Computed values

Within r2SCAN, diffusion of interstitial Ni in zinc-blende ZnTe (space group F$\bar{4}$3m) (q = +1, unpaired electrons: 1) (remark: By the program's test, r2SCAN's top is a crossing of two electronic states, and not a smooth saddle) is found to have a migration barrier (in all three dimensions) of 0.17 eV.

Zr$_{2}$Nb$_{2}$Ru (space group R3m) was studied in PET-OMAD-S (machine-learned potential), where its bulk modulus equals 145 GPa.